Computed values

Q: What does DFT-LDA give for Bi1 Br6 Rb1 Sr1 [No. 149] (remark: without LO-TO splitting)?
A: The highest optical phonon frequency at Γ is 164 cm-1.

Q: What does r2SCAN+rVV10 give for BaNiSb2 [Cmcm]?
A: The elastic constant C44 is 27.2 GPa, the elastic constant C55 is 33.7 GPa and the elastic constant C66 is 38.5 GPa.

Q: What does DFT (r2SCAN) give for Al2 Ga1 Sc8 [No. 71]?
A: The partial DOS of Sc 3d states at EF per eV and Sc atom is 0.76, the partial DOS of Ga 4s states at EF per eV and Ga atom is 0.011, the partial DOS of Ga 4p states at EF per eV and Ga atom is 0.21 and the partial DOS of Al 3p states at EF per eV and Al atom is 0.18.

Task: estimate the DFT (r2SCAN) result for PdP2O6 [Pmna] (at 600 K).
Answer: κph ∥ a 5.0 W/m·K, phonon thermal conductivity along b 9.1 W/m·K and lattice thermal conductivity along the c axis 6.0 W/m·K

Task: estimate the r2SCAN + spin-orbit coupling result for electrons as charge carriers in stibnite-type Bi2S3 (remark: The undoped crystal's own electrons and holes change the coefficient by 10 μV/K or more up to 10¹⁸ per cm³ at 900 K, and the second set's often at heavier doping and lower temperature too. Those values hang on the gap, and on giving electrons and holes the same relaxation time. r2SCAN usually makes a gap too narrow).
Answer: peak thermoelectric power factor per relaxation time at 300 K 4.9 ×10¹⁰ W/(m K² s), peak thermoelectric power factor per relaxation time at 600 K 10 ×10¹⁰ W/(m K² s) and peak thermoelectric power factor per relaxation time at 900 K 15 ×10¹⁰ W/(m K² s)

Q: What does r2SCAN+rVV10 give for C10H4F2O2S [Pnma]?
A: The calculated smallest direct gap is 3.819 eV.

Task: estimate the r2SCAN+rVV10 result for Al1 Cd1 Sb1 Te1 [No. 160].
Answer: energy separation between the two highest valence bands 0.00 eV

Task: estimate the DFT (r2SCAN) result for Au3 Pd6 Pt1 [No. 55].
Answer: μ_Pt 0.27 μ_B

Task: estimate the r2SCAN+rVV10 shifted to the HSE06 gap result for C26H34N4O6S2 [No. 2].
Answer: long-wavelength index of refraction 1.75, ion-clamped dielectric constant 3.06, optical constant n at 589 nm 1.80, birefringence Δn at long wavelengths 0.402, birefringence (λ = 589 nm) 0.466 and Abbe number 21

Task: estimate the r2SCAN+rVV10 shifted to the HSE06 gap result for C13H13ClN2OS [No. 2].
Answer: photon energy hν at the 1 per micron onset of direct absorption 3.56 eV, calculated onset–gap separation (E_onset − E_gap) 0.08 eV, photon energy hν at the 10 per micron onset of direct absorption 3.57 eV, direct absorption coefficient at 589 nm 0.00 per μm and ideal PCE at 0.5 μm absorber thickness (direct transitions only) 1.0 %

Task: estimate the DFT (r2SCAN) result for Ca2 Mg2 Y1 [No. 65].
Answer: avg. Bader vol. (Ca) 26.6 Å3, avg. Bader vol. (Y) 25.1 Å3 and avg. Bader vol. (Mg) 42.9 Å3

Task: estimate the DFT (r2SCAN) result for CsLiOs2O8 [C2/m].
Answer: magnitude of the spin contribution to the osmium magnetic moment in the presence of SOC 0.28 μ_B